Calculated properties

r²SCAN's bands fitted to HSE06's (with spin-orbit coupling) gives Zn2Si2SbAs3 [C2] a band gap of the bands used, in HSE06 with spin-orbit coupling of 1.29 eV. r²SCAN's bands fitted to HSE06's (with spin-orbit coupling) gives InScS$_3$ [Cmc2$_1$, orthorhombic] a band gap of the bands used, in HSE06 with spin-orbit coupling of 2.60 eV.